Simulation summary

Q: What does DFT (PBEsol) give for K5Na3S4 (P-43m)?
A: The average high-frequency dielectric constant is 3.349, the average linear CTE at 300 K is 29.97 ×10⁻⁶ K⁻¹, the overall Grueneisen parameter (T = 300 K) is 1.513, the constant-pressure heat capacity (Cp) at 300 K is 299.3 J/(mol K), the 298.15 K entropy is 456.2 J/(mol K) and the mean long-wavelength refractive index is 1.830.

Q: What does DFT (PBEsol) give for ordered Cs0.25K0.75F (Pm-3m)?
A: The average high-frequency dielectric constant is 2.128, the average linear CTE at 300 K is 38.85 ×10⁻⁶ K⁻¹, the overall Grueneisen parameter (T = 300 K) is 1.884, the constant-pressure heat capacity (Cp) at 300 K is 51.08 J/(mol K), the 298.15 K entropy is 79.34 J/(mol K) and the mean long-wavelength refractive index is 1.459.

Task: estimate the DFT (PBEsol) result for Cs3Br2Cl (P-3m1).
Answer: average high-frequency dielectric constant 3.109, average linear CTE at 300 K 51.26 ×10⁻⁶ K⁻¹, overall Grueneisen parameter (T = 300 K) 2.299, constant-pressure heat capacity (Cp) at 300 K 164.04 J/(mol K), 298.15 K entropy 332.46 J/(mol K) and mean long-wavelength refractive index 1.763